DFT results

crystal	method	remark	result
Si0.3125Ge0.6875/Si0.1875Ge0.8125 on Ge(001)	HSE06+SOC	-	barrier height for electrons going from Si₀.₃₁₂₅Ge₀.₆₈₇₅ to Si₀.₁₈₇₅Ge₀.₈₁₂₅ 0.142 eV; barrier height for holes going from Si₀.₃₁₂₅Ge₀.₆₈₇₅ to Si₀.₁₈₇₅Ge₀.₈₁₂₅ -0.071 eV; calculated energy gap of Si₀.₃₁₂₅Ge₀.₆₈₇₅ 0.753 eV; calculated energy gap of Si₀.₁₈₇₅Ge₀.₈₁₂₅ 0.824 eV
Al₀.₃₇₅Ga₀.₆₂₅As₀.₆₂₅P₀.₃₇₅/In₀.₃₇₅Ga₀.₆₂₅As₀.₃₁₂₅P₀.₆₈₇₅, strained to GaAs (001)	HSE06+SOC	-	barrier height for electrons going from Al₀.₃₇₅Ga₀.₆₂₅As₀.₆₂₅P₀.₃₇₅ to In₀.₃₇₅Ga₀.₆₂₅As₀.₃₁₂₅P₀.₆₈₇₅ -0.207 eV; barrier height for holes going from Al₀.₃₇₅Ga₀.₆₂₅As₀.₆₂₅P₀.₃₇₅ to In₀.₃₇₅Ga₀.₆₂₅As₀.₃₁₂₅P₀.₆₈₇₅ -0.061 eV; calculated energy gap of Al₀.₃₇₅Ga₀.₆₂₅As₀.₆₂₅P₀.₃₇₅ 1.879 eV; calculated energy gap of In₀.₃₇₅Ga₀.₆₂₅As₀.₃₁₂₅P₀.₆₈₇₅ 1.611 eV
MgₓZn₁₋ₓO (x = 0.125)/ZnO, strained to GaN (10−10)	HSE06+SOC	-	barrier height for electrons going from Mg₀.₁₂₅Zn₀.₈₇₅O to ZnO -0.166 eV; calculated energy gap of Mg₀.₁₂₅Zn₀.₈₇₅O 2.742 eV; calculated energy gap of ZnO 2.475 eV
ZnS₁₋ₓTeₓ (x = 0.9375)/ZnₓCd₁₋ₓSe (x = 0.0625), strained to ZnS₀.₀₆₂₅Te₀.₉₃₇₅ (001)	HSE06+SOC	-	barrier height for electrons going from ZnS₀.₀₆₂₅Te₀.₉₃₇₅ to Zn₀.₀₆₂₅Cd₀.₉₃₇₅Se -1.286 eV; barrier height for holes going from ZnS₀.₀₆₂₅Te₀.₉₃₇₅ to Zn₀.₀₆₂₅Cd₀.₉₃₇₅Se 0.750 eV; calculated energy gap of ZnS₀.₀₆₂₅Te₀.₉₃₇₅ 1.942 eV; calculated energy gap of Zn₀.₀₆₂₅Cd₀.₉₃₇₅Se 1.406 eV
In0.4375Al0.5625As/In0.4375Al0.5625P on In0.1875Al0.8125As(001)	HSE06+SOC	-	barrier height for electrons going from In₀.₄₃₇₅Al₀.₅₆₂₅As to In₀.₄₃₇₅Al₀.₅₆₂₅P -0.116 eV; barrier height for holes going from In₀.₄₃₇₅Al₀.₅₆₂₅As to In₀.₄₃₇₅Al₀.₅₆₂₅P 0.483 eV; calculated energy gap of In₀.₄₃₇₅Al₀.₅₆₂₅As 1.64 eV; calculated energy gap of In₀.₄₃₇₅Al₀.₅₆₂₅P 2.00 eV
GaAs₁₋ₓSbₓ (x = 0.375)/InₓAl₁₋ₓP (x = 0.75), strained to GaAs (001)	HSE06+SOC	-	barrier height for electrons going from GaAs₀.₆₂₅Sb₀.₃₇₅ to In₀.₇₅Al₀.₂₅P 0.086 eV; barrier height for holes going from GaAs₀.₆₂₅Sb₀.₃₇₅ to In₀.₇₅Al₀.₂₅P 1.057 eV; calculated energy gap of GaAs₀.₆₂₅Sb₀.₃₇₅ 0.859 eV; calculated energy gap of In₀.₇₅Al₀.₂₅P 2.002 eV
Si₁₋ₓGeₓ (x = 0.59375)/Si₁₋ₓGeₓ (x = 0.125), strained to Si (110)	HSE06+SOC	-	barrier height for electrons going from Si₀.₄₀₆₂₅Ge₀.₅₉₃₇₅ to Si₀.₈₇₅Ge₀.₁₂₅ -0.104 eV; barrier height for holes going from Si₀.₄₀₆₂₅Ge₀.₅₉₃₇₅ to Si₀.₈₇₅Ge₀.₁₂₅ 0.504 eV; calculated energy gap of Si₀.₄₀₆₂₅Ge₀.₅₉₃₇₅ 0.616 eV; calculated energy gap of Si₀.₈₇₅Ge₀.₁₂₅ 1.02 eV
AlₓGa₁₋ₓAs (x = 0.3125)/InₓGa₁₋ₓP (x = 0.625), strained to GaAs (001)	HSE06+SOC	-	barrier height for electrons going from Al₀.₃₁₂₅Ga₀.₆₈₇₅As to In₀.₆₂₅Ga₀.₃₇₅P -0.236 eV; barrier height for holes going from Al₀.₃₁₂₅Ga₀.₆₈₇₅As to In₀.₆₂₅Ga₀.₃₇₅P 0.263 eV; calculated energy gap of Al₀.₃₁₂₅Ga₀.₆₈₇₅As 1.72 eV; calculated energy gap of In₀.₆₂₅Ga₀.₃₇₅P 1.75 eV
LaAlO₃/CaSnₓTi₁₋ₓO₃ (x = 0.25), strained to LaAlO₃ (001)	a dielectric-dependent hybrid+SOC	this method failed a lab check: barrier for electrons	barrier height for electrons going from LaAlO₃ to CaSn₀.₂₅Ti₀.₇₅O₃ -1.366 eV
AlP₁₋ₓSbₓ (x = 0.9375)/InP₁₋ₓSbₓ (x = 0.5625), strained to GaSb (001)	HSE06+SOC	-	barrier height for electrons going from AlP₀.₀₆₂₅Sb₀.₉₃₇₅ to InP₀.₄₃₇₅Sb₀.₅₆₂₅ -0.873 eV; barrier height for holes going from AlP₀.₀₆₂₅Sb₀.₉₃₇₅ to InP₀.₄₃₇₅Sb₀.₅₆₂₅ -0.242 eV; calculated energy gap of AlP₀.₀₆₂₅Sb₀.₉₃₇₅ 1.491 eV; calculated energy gap of InP₀.₄₃₇₅Sb₀.₅₆₂₅ 0.376 eV
AlAs₁₋ₓSbₓ (x = 0.5)/In₀.₅Al₀.₃₇₅Ga₀.₁₂₅As, strained to InP (001)	HSE06+SOC	-	barrier height for electrons going from AlAs₀.₅Sb₀.₅ to In₀.₅Al₀.₃₇₅Ga₀.₁₂₅As -0.556 eV; barrier height for holes going from AlAs₀.₅Sb₀.₅ to In₀.₅Al₀.₃₇₅Ga₀.₁₂₅As 0.184 eV; calculated energy gap of AlAs₀.₅Sb₀.₅ 1.566 eV; calculated energy gap of In₀.₅Al₀.₃₇₅Ga₀.₁₂₅As 1.194 eV
GaAs₁₋ₓSbₓ (x = 0.5625)/In₀.₁₈₇₅Ga₀.₈₁₂₅As₀.₅Sb₀.₅, strained to InAs (001)	HSE06+SOC	-	barrier height for electrons going from GaAs₀.₄₃₇₅Sb₀.₅₆₂₅ to In₀.₁₈₇₅Ga₀.₈₁₂₅As₀.₅Sb₀.₅ -0.0608 eV; barrier height for holes going from GaAs₀.₄₃₇₅Sb₀.₅₆₂₅ to In₀.₁₈₇₅Ga₀.₈₁₂₅As₀.₅Sb₀.₅ 0.103 eV; calculated energy gap of GaAs₀.₄₃₇₅Sb₀.₅₆₂₅ 0.287 eV; calculated energy gap of In₀.₁₈₇₅Ga₀.₈₁₂₅As₀.₅Sb₀.₅ 0.329 eV